DFT-PBEsol run on YSc3O6 (space group Ia-3, no. 206) finished: unit cell volume (80 atoms) = 993.6 Å³
DFT-PBE run on BaS2 (space group C2/c, no. 15) finished: unit cell volume (Z = 4) = 359.5 Å³
DFT-r2SCAN run on Tm3Ru (space group Pnma, no. 62) finished: unit cell volume = 398.1 Å³, number of formula units Z = 4
DFT-r2SCAN run on Ge (space group P-3m1, no. 164) finished: unit cell volume = 363.0 Å³, number of atoms in the cell = 16, volume per atom = 22.69 Å³
r²SCAN+U+rVV10 run on BiTiSiO5 (space group P1, no. 1) finished: unit cell volume = 1068 Å³, number of formula units Z = 10
SevenNet-l3i5 (machine-learned potential) run on CaInI3 (space group Cmcm, no. 63) finished: unit cell volume (20 atoms) = 869.8 Å³
DFT-HSE06 run on CdRhNiTl (space group F-43m, no. 216) finished: unit cell volume = 258.8 Å³, number of formula units Z = 4, volume per atom = 16.18 Å³
r²SCAN+rVV10 run on Ba6Rh2Ag (space group P-31m) finished: unit cell volume (Z = 1) = 391.4 Å³